{"formula": "AlTiN₂", "sg": "P4/mmm, No. 123", "xc": "DFT (r2SCAN)", "permittivity at 633 nm (ε1)": -2.2, "permittivity at 633 nm (ε2)": 0.71}
{"formula": "BaRhSbO₆", "sg": "P312, No. 149", "xc": "r2SCAN and HSE06", "largest shear thickness coupling k2 [%]": 1.0, "largest clamped film e31f [C/m²]": 0.35, "largest harvesting figure [GPa]": 0.96}
{"formula": "Sr3Cu9Si2", "sg": "Immm", "xc": "DFT (r2SCAN)", "field gradient Vzz (Si) [×10²¹ V/m²]": 3.59, "field gradient's asymmetry (Si)": 0.28}
{"formula": "Y2NiB10", "sg": "Pbam", "xc": "DFT (r2SCAN)", "interband ε2 (3 eV)": 8.9, "interband ε2 (5 eV)": 8.2}
{"formula": "CaY2AlN", "sg": "P4/mmm", "xc": "DFT (r2SCAN)", "absorption of a small sphere in water (400 to 700 nm) [μm²/μm³]": 14, "absorption of a small sphere in water (700 to 1350 nm) [μm²/μm³]": 4.7}
{"formula": "Y2PtCuAl4", "sg": "Amm2", "xc": "DFT (r2SCAN)", "interband ε2 (0.5 eV)": 17, "interband ε2 (0.75 eV)": 19, "interband ε2 (1 eV)": 21, "interband ε2 (1.25 eV)": 29, "interband ε2 (1.5 eV)": 34, "interband ε2 (2 eV)": 23}
{"formula": "BaCo₄Sn₁₂", "sg": "Im3̄, No. 204", "xc": "DFT (r2SCAN)", "net moment [μB/atom]": 0.00}
{"formula": "TlCo₂SnCl₈", "sg": "R3̄, No. 148", "xc": "r2SCAN+U+rVV10", "band centre from the valence band top (filled shells, Sn 5s) [eV]": -6.23, "electrons per atom (filled shells, Sn 5p)": 1.6, "electrons per atom (filled shells, Cl 3p)": 5.5, "band centre from the valence band top (filled shells, Cl 3p) [eV]": -3.28}
{"formula": "ScPtGa", "sg": "Pnma, No. 62", "xc": "DFT (r2SCAN)", "elastic constant (C44) [GPa]": 61.0, "elastic constant (C55) [GPa]": 19.0, "elastic constant (C66) [GPa]": 31.8}
{"formula": "Rh₂AuIn", "sg": "Fm3̄m, No. 225", "xc": "DFT (r2SCAN)", "plasma frequency [eV]": 5.02, "rms Fermi velocity [×10⁵ m/s]": 3.80, "resistivity times mean free path [×10⁻¹⁶ Ω m²]": 9.28, "spin polarisation of current [%]": 2}
{"formula": "ThRhGa", "sg": "P6̄2m, No. 189", "xc": "PBEsol + spin-orbit coupling", "electron phonon coupling lambda": 0.39, "three lowest branches share of lambda [%]": 18, "superconducting temperature [K]": 0.17, "superconducting temperature anisotropic [K]": 0.18, "superconducting temperature by McMillan's formula [K]": 0.20, "superconducting temperature by Allen and Dynes formula [K]": 0.20}
{"formula": "Cs2GeSe3", "sg": "C2/m", "case": "(001) surface, ending in Se over Cs", "xc": "r2SCAN+rVV10", "outer atoms move out from slab middle (Se) [Å]": 0.01}
{"formula": "zinc-blende ZnS", "case": "-1% (110) biaxial strain", "xc": "hybrid DFT (HSE06)", "calculated band gap [eV]": 3.40, "lab value": "ZnS (sphalerite, F-43m): band gap = 3.8 eV (p-type)"}
{"formula": "YScO₄", "sg": "Cm, No. 8", "xc": "hybrid DFT (HSE06)", "lattice constant a [Å]": 6.681, "lattice constant b [Å]": 3.543, "lattice constant c [Å]": 5.943, "density [g/cm³]": 4.697, "mean distance to the nearest neighbour [Å]": 1.909, "β of the conventional cell [°]": 95.92}
{"formula": "CsLuCoSe₃", "sg": "Cmcm, No. 63", "xc": "r2SCAN+rVV10", "volume [Å³/atom]": 28.3}
{"formula": "alpha-germanium", "case": "V_Ge–Sb_Ge", "xc": "DFT (r2SCAN)", "transition level above valence band (-1/-2) [eV]": 0.23, "transition level above valence band (-2/-3) [eV]": 0.43}
{"formula": "CsK2Au3Br6", "sg": "C2/m", "xc": "DFT-PBEsol", "remark": "doubtful", "hole mass (harmonic mean over directions) [m_e]": 1.799}
{"formula": "Y₆CoAl₂", "sg": "Imm2, No. 44", "xc": "DFT (r2SCAN)", "net moment [μB/atom]": 0.33}
{"formula": "SrAl₂Te₂Se₂", "sg": "Cccm, No. 66", "xc": "r2SCAN+rVV10", "density [g/cm³]": 4.37, "energy above competing phases [meV/atom]": 27, "cohesive energy [eV/atom]": 4.04}
{"formula": "AuAlWO₆", "sg": "P1, No. 1", "xc": "DFT (r2SCAN)", "net moment [μB/atom]": 0.00}
{"formula": "aluminium thiophosphate", "sg": "I222, No. 23", "xc": "r2SCAN+rVV10", "mean Bader charge (Al) [e]": 2.36, "mean Bader charge (P) [e]": 1.48, "mean Bader charge (S) [e]": -0.96}
{"formula": "TiV₂O₇", "sg": "C2, No. 5", "xc": "r2SCAN+U, of the electrons alone, at long wavelengths", "birefringence": 0.251, "refractive index": 2.434}
{"formula": "LiBiHgF₆", "sg": "P3̄1c, No. 163", "xc": "r2SCAN shifted to the HSE06 gap", "onset of direct absorption at 1 per μm [eV]": 4.77, "calculated onset above band gap [eV]": 0.48, "onset of direct absorption at 10 per μm [eV]": 4.85, "direct absorption at 589 nm [per μm]": 0.00, "efficiency of an ideal solar cell 0.5 μm thick by direct absorption [%]": 0.0}
{"formula": "Mo₅Si₃(110)/MgNb₂O₆(010) interface", "xc": "r2SCAN+rVV10", "remark": "this method failed a lab check: work of separation", "work of separation [J/m²]": 1.77}
{"formula": "Ta₂NbIr", "sg": "P4/mmm, No. 123", "xc": "DFT-PBEsol", "lowest optical phonon at the zone centre (negative if imaginary) [cm⁻¹]": 104.0}
{"formula": "Sc₉Hf₂Zr", "sg": "Immm, No. 71", "case": "under uniaxial strain of -0.75% in the [010] direction", "xc": "DFT (r2SCAN)", "lattice constant a [Å]": 4.612, "lattice constant b [Å]": 8.972, "lattice constant c [Å]": 13.85, "density [g/cm³]": 4.941, "mean distance to the nearest neighbour [Å]": 3.210, "shortest distance from Hf to its first shell of neighbours [Å]": 3.215}
{"formula": "BaSrIrO4", "sg": "I4mm", "xc": "DFT (r2SCAN)", "unscreened plasma energy of free electrons [eV]": 2.51, "least unscreened plasma energy over polarisations [eV]": 0.18, "lowest plasmon [eV]": 1.31, "width of clear window above plasmon [eV]": 0.70, "sunlight absorbed by an opaque piece [%]": 75, "daylight through a 10 nm film [%]": 82}
{"formula": "Sn₃TeSeS", "sg": "P2₁/m, No. 11", "xc": "r2SCAN+rVV10", "gap slope with pressure [meV/GPa]": -123, "calculated gap slope with log volume [eV]": 3.36, "calculated least direct gap slope with log volume [eV]": 0.76, "hydrostatic bulk modulus [GPa]": 27.4}
{"formula": "Nb4Mn2Si5", "sg": "Ibam", "xc": "DFT (r2SCAN)", "states at the Fermi level [per eV per atom]": 0.41}
{"formula": "crystalline Ti3HfN4 on amorphous HfSiO4 with 2 O/nm² between them", "xc": "r2SCAN with HSE06 band edges", "remark": "a learned potential made the glass; doubtful", "hole barrier [eV]": 3.817}
{"formula": "ScB₂(101̄1)/Hf₂N₂S(0001) interface", "xc": "r2SCAN+rVV10", "shortest distance across [Å]": 1.60, "interface dipole [eV]": -0.440}
{"formula": "Rb₃ScCr₂Se₆", "sg": "C2/m, No. 12", "xc": "r2SCAN+rVV10", "magnetisation [T]": 0.23}